| Crystal | Symmetry | Case | Method | 50% thermal conductivity accumulation frequency [cm⁻¹] | 90% thermal conductivity accumulation frequency [cm⁻¹] |
|---|---|---|---|---|---|
| ullmannite-type BiIrS | - | at 300 K | r2SCAN | 57 | 92 |
| As2Ca4S | I-42d | at 300 K | r2SCAN | 64 | 180 |
| Co2O8P2Sr | P-1 | at 600 K | r2SCAN+U | 43 | 122 |
| HgMgSe2 | Cm | at 300 K | r2SCAN+rVV10 | 34 | 93 |
| alpha-Na2S2 | - | at 300 K | r2SCAN | 65 | 144 |
| Ca2O8Sn2Ti | C2/m | at 600 K | r2SCAN | 62 | 191 |
| SrCaSb | I4/mmm | at 600 K | r2SCAN+rVV10 | 60 | 165 |
| O2Pd | R-3m | at 600 K | r2SCAN+rVV10 | 139 | 251 |
| ZnPtIrO6 | P-31c | at 300 K | r2SCAN | 68 | 176 |
| monazite O4PSm | - | at 600 K | r2SCAN | 64 | 472 |
| BiIrMnO6 | P42nm | at 600 K | r2SCAN+U | 65 | 251 |
| Ba2CaIn2P4 | C2/m | at 300 K | r2SCAN+rVV10 | 42 | 115 |